DFT results

[PBEsol] K2GeBr6 (I4/m): volume of the unit cell (18 atoms) = 541.8 Å³
[r2SCAN] orthorhombic MoReS₂Te₂ (Imm2): unit-cell volume = 532.3 Å³, number of formula units Z = 4, volume per atom = 22.18 Å³
[PBE+D4] Na2S (P63/mmc): cell volume (Z = 2) = 120.2 Å³
[r2SCAN+D3(BJ)-ATM] rhombohedral BiScSb₂S₆ (R3m): cell volume (hexagonal axes) = 724.5 Å³, number of atoms in the cell = 30, volume per atom = 24.15 Å³
[r2SCAN] orthorhombic FrTlInCl₃ (Cmmm): unit cell volume = 907.3 Å³, number of formula units Z = 4
[PBEsol] monoclinic LaFe₂Ir₂As₁₂ (C2/m): unit-cell volume = 606.3 Å³, number of atoms in the cell = 34
[rev-vdW-DF2] orthorhombic Sn₄Mg₄Te₃Se₅ (Cmm2): cell volume V = 985.4 Å³, number of formula units Z = 2
[BEEF-vdW] orthorhombic In₂S (Cmcm): unit-cell volume = 335.8 Å³, number of formula units Z = 4
[HSE06] cubic InNbF₆ (Fm3̄m): cell volume = 836.3 Å³, number of atoms in the cell = 32
[r2SCAN] orthorhombic NbGe₂ (Pnma): unit cell volume = 204.2 Å³, number of atoms in the cell = 12
[r2SCAN] tetragonal Pd₂CuIn (I4/mmm): conventional cell volume = 121.8 Å³, number of atoms in the cell = 8
[r2SCAN] tetragonal YScAl₂N₄ (I4̄m2): volume of the unit cell = 175.6 Å³, number of atoms in the cell = 16, volume per atom = 10.98 Å³